RhMg2 (space group I4/mmm)
functional: PBEsol, Reuss's bound at 300 K
PBEsol-calculated K_Reuss at 300 K: 54 GPa

VMnF6 (space group P2_1/c)
functional: r2SCAN
largest site-resolved magnetic moment: 4.05 Bohr magnetons
magnetization: 0.66 T
ferromagnetic stabilization energy relative to the lowest competing magnetic order: 7 meV per magnetic atom

AlInN2 (space group R3m), (0001) biaxial strain, ε = +1.5%
functional: PBEsol on HSE06 bands + SOC
directionally averaged electron mobility at 300 K: 1350 cm²/Vs
average electron mobility in the strained plane at 300 K: 1330 cm²/Vs
out-of-plane component of the electron mobility μ_n under in-plane strain (300 K): 1388 cm²/Vs
one-third of the trace of the hole mobility tensor at 300 K: 53.49 cm²/Vs
average hole mobility in the strained plane at 300 K: 72.68 cm²/Vs
μ_h (300 K, perpendicular to the strained plane): 15.11 cm²/Vs

TlYS2 (space group R-3m)
functional: PET-OMAD-S (machine-learned potential)
bulk modulus: 50 GPa

Tc2Os2Ba3O12 (space group R-3m)
functional: r2SCAN
largest site-resolved magnetic moment: 1.43 Bohr magnetons
magnetization: 0.00 T

Mn2LiKO5 (space group P1)
functional: PBEsol
largest site-resolved magnetic moment: 2.32 Bohr magnetons
magnetization: 0.00 T
ferromagnetic stabilization energy relative to the lowest competing magnetic order: -21 meV per magnetic atom

WSSe (space group P-3m1), free-standing 2D crystal, 1 layer thick
functional: PBE+D3(BJ)
cleaving energy: 0.57 J m-2

cobaltous chromate (space group Cmmm)
functional: r²SCAN+U
bulk modulus: 251 GPa